First-principles data

triclinic C₈H₆N₂O₂Se₄ in P1̄ / rVV10 / conventional cell volume (Z = 1) 287.3 Å³
rhombohedral SnV₆O₁₂ in R3̄ / r²SCAN+U / conventional cell volume (hexagonal axes, 57 atoms) 572.9 Å³
hexagonal Rh₃In₂Pb in P6/mmm / r²SCAN / conventional cell volume 120.2 Å³ / number of atoms in the cell 6
tetragonal Sn₂SSe in I4₁/amd / r²SCAN / conventional cell volume 414.6 Å³ / number of atoms in the cell 16
cubic Cu₄AgSb in F4̄3m / r²SCAN / conventional cell volume 344.9 Å³ / number of atoms in the cell 24
TaSnS4 in P2/m / LDA / conventional cell volume (6 atoms) 123.4 Å³ / volume per atom 20.57 Å³
hexagonal NaLi₂Sb in P6₃mc / r²SCAN / conventional cell volume 184.1 Å³ / number of formula units Z 2
orthorhombic TaNbSi₂ in Immm / PET-OMat-S (machine-learned potential) / conventional cell volume 127.4 Å³ / number of atoms in the cell 8
orthorhombic RuTa₂O₇ in Pnma / r²SCAN+rVV10 / conventional cell volume (Z = 4) 459.6 Å³
hexagonal Ti₄TeS₃ in P6̄m2 / MACE-MPA-0 (machine-learned potential) / conventional cell volume 129.5 Å³ / number of formula units Z 1 / volume per atom 16.18 Å³
cubic Pa₂CuGa₆ in Fm3̄m / r²SCAN / conventional cell volume 662.4 Å³ / number of atoms in the cell 36 / volume per atom 18.40 Å³
trigonal Rb₂PtC₂ in P3̄m1 / MS2 / conventional cell volume 132.2 Å³ / number of formula units Z 1
La2TaNbO8 in Cm / PBEsol / conventional cell volume (24 atoms) 323.1 Å³
trigonal Sc₂InN₃ in P3̄m1 / PBEsol / conventional cell volume 69.92 Å³ / number of atoms in the cell 6
triclinic MgCdHg₂Se₄ in P1̄ / r²SCAN / conventional cell volume 429.9 Å³ / number of atoms in the cell 16
Sr2LaNbO6 in P4/mmm / PBEsol / conventional cell volume 157.8 Å³ / number of formula units Z 1 / volume per atom 15.78 Å³
LuYO3 in P3m1 / PBE / conventional cell volume 67.12 Å³ / number of formula units Z 1
orthorhombic CdIn₃GeN₅ in C222₁ / r²SCAN / conventional cell volume 582.4 Å³ / number of atoms in the cell 40 / volume per atom 14.56 Å³
tetragonal YHfRu₂ in P4/mmm / MACE-MPA-0 (machine-learned potential) / conventional cell volume 74.00 Å³ / number of atoms in the cell 4 / volume per atom 18.50 Å³
monoclinic Li₆Cr₂O₇ in P2₁/c / PBE+U / conventional cell volume 266.7 Å³ / number of atoms in the cell 30
monoclinic GaAlB₂AsP₃ in Pm / HSE06 / conventional cell volume (8 atoms) 131.3 Å³
monoclinic Y₃MnO₆ in P2₁/c / r²SCAN+U / conventional cell volume 253.2 Å³ / number of atoms in the cell 20 / volume per atom 12.66 Å³
monoclinic 2,5-dithiobiurea in P2₁/c / r²SCAN+rVV10 / conventional cell volume 292.5 Å³ / number of formula units Z 2
orthorhombic Mg₃BeC₈ in Immm / r²SCAN+rVV10 / conventional cell volume (Z = 2) 284.3 Å³ / volume per atom 11.84 Å³
rhombohedral InGa₃N₄ in R3m / GFN1-xTB (tight binding) / conventional cell volume (hexagonal axes) 333.0 Å³ / number of formula units Z 3 / volume per atom 13.87 Å³
rhombohedral Pd₄CdO₈ in R3̄m / r²SCAN / conventional cell volume (hexagonal axes, Z = 3) 539.3 Å³
monoclinic TaW₄Pt₇ in C2 / r²SCAN / conventional cell volume (24 atoms) 370.8 Å³
tetragonal rubidium tetrafluoromanganate(II) in I4/mmm / PBEsol (remark: not the ground state) / conventional cell volume 245.2 Å³ / number of atoms in the cell 14 / volume per atom 17.51 Å³
NaVO2 in P63/mmc / r²SCAN / conventional cell volume 165.3 Å³ / number of atoms in the cell 16 / volume per atom 10.33 Å³
tetragonal BaCaLa₂Rh in P4/mmm / PET-OMAD-S (machine-learned potential) / conventional cell volume 180.7 Å³ / number of formula units Z 1
cubic Na₂KAlF₆ in Fm3̄m / PET-MAD-S 1.6 (machine-learned potential) / conventional cell volume 599.3 Å³ / number of atoms in the cell 40
tetragonal Cd₂SeTe in I4̄2d / r²SCAN / conventional cell volume 510.8 Å³ / number of formula units Z 4 / volume per atom 31.93 Å³